First-principles data

- ZnCu2GeTe2S2 (Fmm2): HSE06+D3 cell volume (Z = 4) 699.2 Å³, volume per atom 21.85 Å³
- CdCl2-type NiCl2: LDA unit cell volume (hexagonal axes, Z = 3) 162.3 Å³
- Hg3CdTe4 (I-42m): PBEsol volume of the unit cell 552.1 Å³, number of formula units Z 2
- GeSb2Te4 (R3m): r2SCAN+rVV10 unit cell volume (hexagonal axes, 21 atoms) 653.4 Å³
- AlIn2YN4 (I4/mmm): PBEsol volume of the unit cell 194.0 Å³, number of atoms in the cell 16, volume per atom 12.12 Å³
- WRe3S6Te2 (P3m1): rVV10 unit cell volume (12 atoms) 246.0 Å³
- LaCoGaSi (Cmcm): r²SCAN cell volume V 299.7 Å³, number of atoms in the cell 16
- VWMoRu (F-43m): PBEsol volume of the conventional unit cell (16 atoms) 229.6 Å³
- Co2PdAu5Ni6 (C2): PET-OMat-S (machine-learned potential) volume of the conventional unit cell (Z = 2) 385.3 Å³
- ThAu2Ga2 (I4/mmm): PBEsol conventional cell volume 200.2 Å³, number of atoms in the cell 10, volume per atom 20.02 Å³
- Zr30GaSn18Si5 (R-3m): r²SCAN volume of the conventional unit cell (hexagonal axes) 3452 Å³, number of formula units Z 3
- Bi2CaO4 (P1): r²SCAN volume of the conventional unit cell 482.2 Å³, number of formula units Z 4
- PtRb6S2 (Immm): r2SCAN+rVV10 volume of the conventional unit cell 690.8 Å³, number of formula units Z 2, volume per atom 38.38 Å³
- TaNbC2 (P4/mmm): PBEsol unit-cell volume (4 atoms) 43.90 Å³, volume per atom 10.98 Å³
- CaYCuS3 (C2/m): HSE06 volume of the conventional unit cell 505.1 Å³, number of atoms in the cell 24
- ReOCl3 (P42/mnm): r²SCAN unit-cell volume 443.6 Å³, number of formula units Z 4
- Na4In4AsP3 (P1): r²SCAN cell volume 307.5 Å³, number of formula units Z 1
- ordered Cd0.4Hg0.6S0.6Se0.4 (Imm2): r²SCAN cell volume V (20 atoms) 542.5 Å³
- Cu7Zn (Fm-3m): MACE-MPA-0 (machine-learned potential) cell volume 392.1 Å³, number of atoms in the cell 32
- Ca2Cs2H2Cl3F (Cmcm): PBEsol conventional cell volume 990.3 Å³, number of formula units Z 4
- Zr2HfN4 (R-3m): r2SCAN+rVV10 cell volume (hexagonal axes) 254.9 Å³, number of atoms in the cell 21, volume per atom 12.14 Å³
- In2PN (R3m): PBEsol unit cell volume (hexagonal axes) 241.8 Å³, number of formula units Z 3, volume per atom 20.15 Å³
- zinc-blende HgS: PET-OMAD-S (machine-learned potential) cell volume 202.6 Å³, number of formula units Z 4, volume per atom 25.33 Å³
- MgSrPF (P4/nmm): SCAN+rVV10 unit cell volume 156.0 Å³, number of formula units Z 2